According to r²SCAN, CaAuAl4 [Cmcm] has a bulk modulus B of 80 GPa.
At the r2SCAN+rVV10 level, La4AsTe3 [Cmmm] shows a bulk modulus B of 62 GPa.
At the r2SCAN+U+rVV10 level, YFeF6 [C2/m] shows a principal component of the electric field gradient at the yttrium site of 12.5 ×10²¹ V/m², a (V_xx − V_yy)/V_zz at the Y site of 0.45, a principal component of the electric field gradient at the iron site of 3.62 ×10²¹ V/m² and a (V_xx − V_yy)/V_zz at the Fe site of 0.15.
At the r²SCAN level, sanguite (potassium copper trichloride) [P21/c] shows a minimum Cu–Cl interatomic distance of 2.25 Å and a minimum K–Cl interatomic distance of 3.10 Å.